At the HSE06+D3(BJ) level, In2BiSbS2 (space group Cm) (uniaxial [010] strain of -3%, laterally clamped) shows a softest optical mode frequency at q = 0 (negative if unstable) of 50.15 1/cm.
At the EAM (force field) level, TiMo3 (space group Immm) shows a softest optical mode frequency at q = 0 (negative if unstable) of 155.8 1/cm.
According to B3LYP, chalcopyrite AgInS2 (space group I-42d) (+3% shear, axes [100] and [001]) has a softest optical mode frequency at q = 0 (negative if unstable) of 41.89 1/cm.
At the GGA-PBEsol level, Fe2Co3Sn (space group P-3m1) (at the lattice parameters of Fe2Co3Ge) shows a softest optical mode frequency at q = 0 (negative if unstable) of 154.3 1/cm.
At the GGA-PBEsol level, Lu2Zr2O7 (space group C2/m) shows a softest optical mode frequency at q = 0 (negative if unstable) of 59.83 1/cm, an average high-frequency dielectric constant of 3.885 and a n_avg (long-wavelength limit, mean over directions) of 1.971.
At the rVV10 level, C18H4F4N4O4 (space group P-1) shows a softest optical mode frequency at q = 0 (negative if unstable) of 39.92 1/cm.
At the r²SCAN+D3(BJ) level, Te2Se (space group P63mc) (uniaxial [1-100] strain of +3%, laterally clamped) shows a softest optical mode frequency at q = 0 (negative if unstable) of 18.04 1/cm.
At the GGA-PBEsol level, ordered In2.5Ga0.5S4 (space group I-4) (+1% uniaxial deformation along [110]) shows a softest optical mode frequency at q = 0 (negative if unstable) of 20.67 1/cm.
According to PET-OMAD-S (machine-learned potential), Nb4GeSiN2 (space group P-6m2) has a softest optical mode frequency at q = 0 (negative if unstable) of 100.3 1/cm.
According to SevenNet-l3i5 (machine-learned potential), HfAuLi2 (space group F-43m) has a softest optical mode frequency at q = 0 (negative if unstable) of 98.51 1/cm.
At the GGA-PBEsol level, SrMgInAl2 (space group Imm2) shows a softest optical mode frequency at q = 0 (negative if unstable) of 92.72 1/cm, an electron-phonon coupling parameter of 0.267 and a mean free path of electrons at 300 K of 14.02 nm.
At the MACE-MPA-0 (machine-learned potential) level, RuCuAl2 (space group Imm2) shows a softest optical mode frequency at q = 0 (negative if unstable) of 131.4 1/cm.
According to GGA-PBEsol, Cd2MgHg2ZnS6 (space group Cm) (-2% biaxial strain in the (001) plane) has a softest optical mode frequency at q = 0 (negative if unstable) of 21.66 1/cm.
At the PET-OMAD-S (machine-learned potential) level, Ag2CuSbTe4 (space group I-42m) (uniaxial [100] strain of +2%, laterally clamped) shows a softest optical mode frequency at q = 0 (negative if unstable) of 32.01 1/cm.
At the GGA-PBEsol level, Ta3Pd (space group Pm-3n) shows a softest optical mode frequency at q = 0 (negative if unstable) of 84.74 1/cm.
At the HSE level, CrB-type VB (-0.8% uniaxial deformation along [010]) shows a softest optical mode frequency at q = 0 (negative if unstable) of 264.7 1/cm.
According to GGA-PBEsol, IrRu7 (space group Fm-3m) has a softest optical mode frequency at q = 0 (negative if unstable) of 113.4 1/cm, an electron-phonon coupling parameter of 0.664 and a mean free path of electrons at 300 K of 5.825 nm.
At the PET-OMat-S (machine-learned potential) level, Ti2InSi (space group P4/mmm) shows a softest optical mode frequency at q = 0 (negative if unstable) of 103.4 1/cm.
According to GGA-PBEsol, RbLiMgSe2 (space group I-4m2) has a softest optical mode frequency at q = 0 (negative if unstable) of 54.12 1/cm.
According to rVV10, Au2N2C2SO (space group Pm) has a softest optical mode frequency at q = 0 (negative if unstable) of 46.66 1/cm.
At the r²SCAN level, VNb2 (space group I4/mmm) (at the lattice parameters of VMo2) shows a softest optical mode frequency at q = 0 (negative if unstable) of 191.6 1/cm.
At the rVV10 level, BeHg3Te4 (space group I-42m) shows a softest optical mode frequency at q = 0 (negative if unstable) of 17.39 1/cm.
According to GGA-PBEsol, MgHfTe2 (space group P63/mmc) has a softest optical mode frequency at q = 0 (negative if unstable) of 44.82 1/cm.
At the MACE-MPA-0 (machine-learned potential) level, Ir3Pd3Ge2Si (space group Amm2) shows a softest optical mode frequency at q = 0 (negative if unstable) of 33.28 1/cm.